Computed values

| formula | space group | case | theory | result |
|---|---|---|---|---|
| 1T-TaS2 | P-3m1 | -0.75% uniaxial strain along [11-20] | r2SCAN+D3(BJ) | mean transverse strain ε$_{trans}$ 0.168 % |
| Sc$_5$S$_6$ | C2/m | (010) surface plane, 16.3 Å thick film | DFT-r2SCAN | work function φ 3.33 eV |